Computed values

cubic barium disilicide (BaSi$_{2}$) [P4$_{3}$32]
functional: r²SCAN
elastic constant (C11): 94.2 GPa
elastic constant (C12): 38.4 GPa
elastic constant (C44): 47.6 GPa

monoclinic intermetallic Pd$_{6}$Pt$_{2}$Bi [C2/m]
functional: r²SCAN
elastic constant (C46): -1.4 GPa

largely disordered PbTa/amorphous HfO$_{2}$ stack, interfacial oxygen 2 nm⁻²
functional: r²SCAN
remark: a learned potential made the glass; this method failed its lab check
effective work function: 4.110 eV

tetragonal Ti$_{4}$Co$_{7}$Si$_{4}$ (titanium cobalt silicide) [P4$_{2}$/nmc]
functional: r²SCAN
largest atomic moment: 1.13 μB
magnetisation: 0.32 T
size of the spin polarisation at Fermi level: 100 %
lead of parallel spins over the best other order: 32 meV per magnetic atom

Cd3NpO6 [R-3]
functional: r²SCAN
nearest neighbours (Np–O): 2.07 Å
nearest neighbours (Cd–O): 2.22 Å

rhombohedral potassium hexafluoroarsenate (KAsF$_{6}$) [R$\bar{3}$m], Nd incorporated on the K sublattice ($\mathrm{Nd_{K}}$)
functional: r²SCAN with HSE06 band edges
unpaired electrons outside 4f shells (charge +2): 0.00
unpaired electrons outside 4f shells (charge +1): 1
unpaired electrons outside 4f shells (charge 0): 0.00

orthorhombic Bi$_{2}$FeIrO$_{8}$ (bismuth iron iridium oxide) [Cmmm]
functional: r²SCAN+U
remark: has imaginary modes
most imaginary phonon frequency: -142 cm-1

Cu2Cd0.333Zn0.667GeSe4 [I-42m], random alloy
functional: r²SCAN
mean nearest neighbour distances (Cd–Se): 2.65 Å
mean nearest neighbour distances (Zn–Se): 2.48 Å

cubic strontium sulfoaluminate (Sr$_{4}$Al$_{6}$O$_{12}$(SO$_{4}$)) [I$\bar{4}$3m], p-type conduction
functional: HSE06+SOC
Seebeck coefficient at 900 K (doping 1e+18 per cm³): 718 μV/K
Seebeck coefficient at 900 K (doping 1e+19 per cm³): 520 μV/K
Seebeck coefficient at 900 K (doping 1e+20 per cm³): 323 μV/K
Seebeck coefficient at 900 K (doping 1e+21 per cm³): 137 μV/K

monoclinic CoNiAlSi$_{2}$ (cobalt nickel aluminum silicide) [Pm]
functional: DFT-LDA
remark: doubtful: it includes the strain energy of another functional's geometry
energy relative to the P2/c order: 1.766 meV/atom

tetragonal K$_{2}$Na$_{2}$OSe [P4mm], +1.6% (100) biaxial strain, out-of-plane dimension fixed
functional: GGA-PBEsol
lowest optical phonon at the zone centre (negative if imaginary): -54.33 cm⁻¹
mean electronic relative permittivity: 3.837
long-wavelength refractive index (mean over directions): 1.959

Ag2HgSiSe2S2 [Fmm2]
functional: HSE
calculated band gap: 1.06 eV